Compound, Space group, System, Functional, Result
orthorhombic calcium titanium trioxide, Pnma, "partner: Ag(111), face: (0 1 0)", r2SCAN+rVV10, "r2SCAN+rVV10 work of adhesion W_ad with Ag(111) 0.80 J m⁻²; ratio of work of adhesion to work of cohesion for the interface with Ag(111) (DFT, r2SCAN+rVV10) 0.34"
orthorhombic beryllium silicon nitride, Pna2₁, partner: Ag(111), r2SCAN+rVV10, r2SCAN+rVV10 work of adhesion W_ad with Ag(111) 1.70 J m⁻²